When LaRhGa3 in I4mm is calculated with PET-OMat-S (machine-learned potential) (remark: without LO-TO splitting), the highest-frequency Γ mode without LO–TO splitting is 231 cm-1. We ran r2SCAN on Ir3Zn2Ge in P-3m1 and found that its smallest unscreened plasma frequency for any polarisation direction is 5.01 eV, its ħω_p (largest principal component) is 5.89 eV, its rms group velocity of electrons at the Fermi energy is 9.45 10⁵ m/s, its bulk resistivity times mean free path, ρ_0λ is 15.4 10⁻¹⁶ Ω m², its resistivity × electron MFP, best axis is 14.2 10⁻¹⁶ Ω m² and its resistivity–mean free path product along the least favorable axis is 18.4 10⁻¹⁶ Ω m². We ran r2SCAN+U on WMo2O6 in P42nm and found that its mass density is 7.46 g/cm³ and its electronic DOS g(E_F) is 0.006 per eV per atom. When CuSc2O4 in I4/mmm is calculated with r2SCAN+rVV10, the mass density is 4.83 g/cm³, the decomposition energy (negative if stable) is 486 meV per atom and the E_coh per atom is 5.96 eV atom⁻¹. We ran r2SCAN+U+rVV10 on ScCrF5 in C2/m and found that its mass density is 3.07 g/cm³ and its decomposition energy (negative if stable) is 39 meV per atom. When LuHCl2 in P63/mmc is calculated with HSE06, the V/N is 21 Å³/atom. We ran r2SCAN+rVV10 on Co4Se3S5 in R3 and found that its V/N is 15 Å³/atom. When double perovskite Rb2AgSbCl6 ((111)-plane biaxial strain: +2.4%) is calculated with LDA, the computed E_g^dir is 2.080 eV.